## zinc phosphorus triselenide (C2/m)
HSE06+D3 results
atomic volume: 21.8 A^3/atom